{"formula": "In2Te2S", "sg": "C2/m", "case": "electrons", "xc": "r2SCAN + spin-orbit coupling", "maximum PF/τ at 300 K [×10¹⁰ W/(m K² s)]": 7.5, "maximum PF/τ at 600 K [×10¹⁰ W/(m K² s)]": 24, "maximum PF/τ at 900 K [×10¹⁰ W/(m K² s)]": 43}
{"formula": "haradaite (SrVSi₂O₇)", "xc": "r2SCAN+U", "AFM–PM transition temperature TN [K]": 0.60, "mean-field transition temperature TMF [K]": 6.3, "asymptotic Curie temperature [K]": -6.2}